Computed values

* monoclinic HfMoSb4 (Cm): r2SCANh net moment per formula unit 0.00 μB
* orthorhombic YTe5 (Cmcm): r2SCAN+D4 net moment per formula unit 0.00 μB